Simulation summary

| crystal | space group | method | average partial charge on barium by Bader partitioning [e] | average partial charge on cerium by Bader partitioning [e] | average partial charge on manganese by Bader partitioning [e] | average partial charge on sulfur by Bader partitioning [e] |
|---|---|---|---|---|---|---|
| Ba3CeMnS6 | R-3c | r2SCAN+rVV10 | 1.48 | 1.91 | 1.26 | -1.27 |